Simulation summary

CsRbTl2Hg2S4 [P2] by PET-OMat-S (machine-learned potential) → unit cell volume 388.5 Å³, number of atoms in the cell 10
Er4Sb3 [I-43d] by r2SCAN+rVV10 → unit cell volume (28 atoms) 736.7 Å³
RhHo [Pm-3m, no. 221] by GGA-PBE → cell volume (Z = 1) 39.62 Å³
Zn2PbNa2S4 [C2/m, no. 12] by r²SCAN → cell volume V 420.4 Å³, number of atoms in the cell 18
rock-salt rubidium iodide by PET-MAD-S 1.6 (machine-learned potential) → cell volume V 405.0 Å³, number of formula units Z 4, volume per atom 50.63 Å³
B2 rhodium aluminide by DFT-LDA → unit-cell volume 25.76 Å³, number of formula units Z 1
nitrosyl hexafluorophosphate [Cm, no. 8] by HSE06+D3 → unit cell volume (Z = 2) 223.4 Å³
GaGe4As [P3m1, no. 156] by r2SCAN+rVV10 → volume of the unit cell 135.8 Å³, number of formula units Z 1, volume per atom 22.64 Å³